crystal; space group; functional; result
TaCu3Te2Se2; Cmm2, #35; DFT (PBEsol); cell volume (16 atoms) 377.8 Å³
Tl3PbBi; I4mm; r2SCAN+rVV10; "cell volume 301.9 Å³; number of formula units Z 2"
NiCo3B4; Pm, #6; DFT (r2SCAN); "cell volume 61.20 Å³; number of atoms in the cell 8"
LaBO3; P-1, #2; DFT (r2SCAN); "cell volume 261.8 Å³; number of formula units Z 4"